Simulation summary

ordered In0.625Al0.375P0.5Sb0.5 (space group R3m, #160) | DFT-PBEsol | volume: 28 Å³/atom
cubic GaP(110) on tetragonal CuGaS2(110) | r2SCAN+rVV10 with HSE06 band edges | valence offset (film less substrate): 0.27 eV
La4Ag3Sb8 (space group I-42m) | r2SCAN+rVV10 | field gradient Vzz (La): 3.79 ×10²¹ V/m² | field gradient's asymmetry (La): 0.42 | quadrupole coupling size (La): 18.9 MHz | highest NQR line (La): 3.97 MHz
BaNi2In5 (space group Immm, #71) | DFT-r2SCAN | absorption of a small sphere in water (400 to 700 nm): 16 μm²/μm³ | absorption of a small sphere in water (700 to 1350 nm): 4.9 μm²/μm³